ordered Rb$_{1.5}$Na$_{0.5}$Te (space group #31), start: r²SCAN, carriers: holes; G₀W₀@r2SCAN, with spin-orbit coupling where it matters, averaged at 300 K, over all directions; ⟨m$_h$*⟩ (G₀W₀): 4.52 m_0